cubic O4Y2Zn in Fd-3m was studied in r2SCAN + SOC, where its spin-orbit splitting energy Δ0 of the valence band equals 0.033 eV, its valence-band spin-splitting energy equals 0.00 meV, its valence-band spin-splitting constant equals 0.00 eV Å, its conduction-band spin splitting equals 0.00 meV and its conduction band spin splitting parameter αc equals 0.00 eV Å.
TlAg3TiSe4 in P-43m was studied in r2SCAN + SOC, where its spin-orbit splitting energy Δ0 of the valence band equals 0.050 eV, its valence-band spin-splitting energy equals 0.00 meV, its conduction-band spin splitting equals 64 meV and its conduction band spin splitting parameter αc equals 0.40 eV Å.